Simulation summary

triclinic Sm₃AuO₆ (P-1)
functional: r2SCAN
unit cell volume (10 atoms): 144.5 Å³
volume per atom: 14.45 Å³

orthorhombic HfPd₃Si₅ (Imm2)
functional: MACE-MPA-0 (machine-learned potential)
unit cell volume: 310.8 Å³
number of atoms in the cell: 18
volume per atom: 17.26 Å³

SnGeSi (P3m1)
functional: PBE
unit cell volume (12 atoms): 323.0 Å³

orthorhombic CaZn₃S₄ (Amm2)
functional: PBE
unit cell volume (Z = 2): 380.9 Å³

ZrTe (P-6m2)
functional: PET-OMAD-S (machine-learned potential)
unit cell volume (2 atoms): 46.81 Å³

NbRu2Mo3 (Amm2)
functional: r2SCAN+SOC
unit cell volume: 184.7 Å³
number of atoms in the cell: 12

monoclinic SiC (Cm)
functional: PET-OMAD-S (machine-learned potential)
unit cell volume: 176.5 Å³
number of formula units Z: 8

In32BP31 (P-43m)
functional: r2SCANh
unit cell volume: 1620 Å³
number of formula units Z: 1